First-principles data

SrSnSiO5 (space group C2/c) | DFT (r2SCAN) | C_v(50 K) 22.4 J/(mol K) | C_v(100 K) 59.2 J/(mol K) | C_v(200 K) 111.2 J/(mol K) | C_v(298 K) 142.4 J/(mol K) | C_v(600 K) 179.2 J/(mol K) | C_v(1000 K) 192.0 J/(mol K)
Rb2AgNbSe4 (space group Fddd, orthorhombic) | r²SCAN+rVV10 | C_v(50 K) 103.2 J/(mol K) | C_v(100 K) 152.0 J/(mol K) | C_v(200 K) 183.2 J/(mol K) | C_v(298 K) 191.2 J/(mol K) | C_v(600 K) 197.6 J/(mol K) | C_v(1000 K) 198.4 J/(mol K)
YAlSe3 (space group Pm, monoclinic) | r²SCAN+rVV10 | C_v(50 K) 40.0 J/(mol K) | C_v(100 K) 77.5 J/(mol K) | C_v(200 K) 106.5 J/(mol K) | C_v(298 K) 115.5 J/(mol K) | C_v(600 K) 122.5 J/(mol K) | C_v(1000 K) 124.0 J/(mol K)
Rb2ZnGeSe4 (space group I-42m, tetragonal) | r²SCAN+rVV10 | C_v(50 K) 88.0 J/(mol K) | C_v(100 K) 147.2 J/(mol K) | C_v(200 K) 182.4 J/(mol K) | C_v(298 K) 191.2 J/(mol K) | C_v(600 K) 197.6 J/(mol K) | C_v(1000 K) 198.4 J/(mol K)
barium orthogermanate (Ba2GeO4) (space group P2_1/m, monoclinic) | DFT (r2SCAN) | C_v(50 K) 44.8 J/(mol K) | C_v(100 K) 83.3 J/(mol K) | C_v(200 K) 123.2 J/(mol K) | C_v(298 K) 142.8 J/(mol K) | C_v(600 K) 164.5 J/(mol K) | C_v(1000 K) 170.8 J/(mol K)
calcium hafnate (CaHfO3) (space group R-3, rhombohedral) | DFT (r2SCAN) | C_v(50 K) 14.0 J/(mol K) | C_v(100 K) 39.5 J/(mol K) | C_v(200 K) 78.5 J/(mol K) | C_v(298 K) 98.0 J/(mol K) | C_v(600 K) 117.0 J/(mol K) | C_v(1000 K) 121.5 J/(mol K)
chalcopyrite cadmium silicon phosphide (CdSiP2) | DFT (r2SCAN) | C_v(50 K) 21.2 J/(mol K) | C_v(100 K) 43.2 J/(mol K) | C_v(200 K) 72.4 J/(mol K) | C_v(298 K) 84.8 J/(mol K) | C_v(600 K) 95.6 J/(mol K) | C_v(1000 K) 98.4 J/(mol K)
AlCrSe3 (space group Pnma, orthorhombic) | DFT (r2SCAN) | C_v(50 K) 31.5 J/(mol K) | C_v(100 K) 69.5 J/(mol K) | C_v(200 K) 103.0 J/(mol K) | C_v(298 K) 113.5 J/(mol K) | C_v(600 K) 122.0 J/(mol K) | C_v(1000 K) 123.5 J/(mol K)
Er2SiO4Se (space group Pbcm, orthorhombic) | DFT (r2SCAN) | C_v(50 K) 33.6 J/(mol K) | C_v(100 K) 75.2 J/(mol K) | C_v(200 K) 124.0 J/(mol K) | C_v(298 K) 150.4 J/(mol K) | C_v(600 K) 182.4 J/(mol K) | C_v(1000 K) 192.8 J/(mol K)
C15b ZrCu5 | DFT (r2SCAN) | C_v(50 K) 42.6 J/(mol K) | C_v(100 K) 96.6 J/(mol K) | C_v(200 K) 132.0 J/(mol K) | C_v(298 K) 141.0 J/(mol K) | C_v(600 K) 147.6 J/(mol K) | C_v(1000 K) 148.8 J/(mol K)
MgMo2O5 (space group Cmcm, orthorhombic) | r²SCAN+U | C_v(50 K) 16.8 J/(mol K) | C_v(100 K) 55.2 J/(mol K) | C_v(200 K) 117.6 J/(mol K) | C_v(298 K) 150.4 J/(mol K) | C_v(600 K) 184.0 J/(mol K) | C_v(1000 K) 193.6 J/(mol K)
kagome-staircase nickel orthovanadate (Ni3V2O8) | r²SCAN+U | C_v(50 K) 22 J/(mol K) | C_v(100 K) 87 J/(mol K) | C_v(200 K) 187 J/(mol K) | C_v(298 K) 239 J/(mol K) | C_v(600 K) 296 J/(mol K) | C_v(1000 K) 313 J/(mol K)
Ba2YAg5S6 (space group C2/m, monoclinic) | DFT (r2SCAN) | C_v(50 K) 146 J/(mol K) | C_v(100 K) 245 J/(mol K) | C_v(200 K) 314 J/(mol K) | C_v(298 K) 332 J/(mol K) | C_v(600 K) 344 J/(mol K) | C_v(1000 K) 347 J/(mol K)
GdTiO3 (space group Pnma) | r²SCAN+U | C_v(50 K) 15.0 J/(mol K) | C_v(100 K) 40.0 J/(mol K) | C_v(200 K) 80.0 J/(mol K) | C_v(298 K) 99.5 J/(mol K) | C_v(600 K) 117.5 J/(mol K) | C_v(1000 K) 122.0 J/(mol K)
double perovskite Ca2FeOsO6 (space group P2_1/c, monoclinic) | r²SCAN+U | C_v(50 K) 23 J/(mol K) | C_v(100 K) 79 J/(mol K) | C_v(200 K) 158 J/(mol K) | C_v(298 K) 196 J/(mol K) | C_v(600 K) 233 J/(mol K) | C_v(1000 K) 243 J/(mol K)
Bi3O4F (space group P2/c) | DFT (r2SCAN) | C_v(50 K) 57.6 J/(mol K) | C_v(100 K) 103.2 J/(mol K) | C_v(200 K) 148.8 J/(mol K) | C_v(298 K) 170.4 J/(mol K) | C_v(600 K) 191.2 J/(mol K) | C_v(1000 K) 196.0 J/(mol K)
La3Cu3Bi4 (space group I-43d, cubic) | r²SCAN+rVV10 | C_v(50 K) 127 J/(mol K) | C_v(100 K) 205 J/(mol K) | C_v(200 K) 237 J/(mol K) | C_v(298 K) 244 J/(mol K) | C_v(600 K) 248 J/(mol K) | C_v(1000 K) 249 J/(mol K)
BaGa2Se4 (space group I422, tetragonal) | r²SCAN+rVV10 | C_v(50 K) 70.0 J/(mol K) | C_v(100 K) 122.5 J/(mol K) | C_v(200 K) 156.8 J/(mol K) | C_v(298 K) 165.9 J/(mol K) | C_v(600 K) 172.2 J/(mol K) | C_v(1000 K) 173.6 J/(mol K)
Zn2MnAl3S8 (space group R-3m, rhombohedral) | DFT (r2SCAN) | C_v(50 K) 49 J/(mol K) | C_v(100 K) 150 J/(mol K) | C_v(200 K) 266 J/(mol K) | C_v(298 K) 307 J/(mol K) | C_v(600 K) 337 J/(mol K) | C_v(1000 K) 344 J/(mol K)
NaTiO(PO4) (space group P2_1/c, monoclinic) | DFT (r2SCAN) | C_v(50 K) 17.6 J/(mol K) | C_v(100 K) 53.6 J/(mol K) | C_v(200 K) 106.4 J/(mol K) | C_v(298 K) 136.8 J/(mol K) | C_v(600 K) 176.0 J/(mol K) | C_v(1000 K) 190.4 J/(mol K)
La3Ni4Ge4 (space group Immm, orthorhombic) | DFT (r2SCAN) | C_v(50 K) 104 J/(mol K) | C_v(100 K) 197 J/(mol K) | C_v(200 K) 251 J/(mol K) | C_v(298 K) 263 J/(mol K) | C_v(600 K) 272 J/(mol K) | C_v(1000 K) 273 J/(mol K)
Ba3SmInS6 (space group R-3c, rhombohedral) | r²SCAN+rVV10 | C_v(50 K) 91 J/(mol K) | C_v(100 K) 180 J/(mol K) | C_v(200 K) 242 J/(mol K) | C_v(298 K) 258 J/(mol K) | C_v(600 K) 271 J/(mol K) | C_v(1000 K) 273 J/(mol K)
NiSn(PO4)2 (space group P2_1/m, monoclinic) | r²SCAN+U | C_v(50 K) 24 J/(mol K) | C_v(100 K) 74 J/(mol K) | C_v(200 K) 149 J/(mol K) | C_v(298 K) 194 J/(mol K) | C_v(600 K) 259 J/(mol K) | C_v(1000 K) 282 J/(mol K)
C2H4N8O2Zn (space group C2/c) | r²SCAN+rVV10 | C_v(50 K) 39 J/(mol K) | C_v(100 K) 90 J/(mol K) | C_v(200 K) 151 J/(mol K) | C_v(298 K) 199 J/(mol K) | C_v(600 K) 299 J/(mol K) | C_v(1000 K) 355 J/(mol K)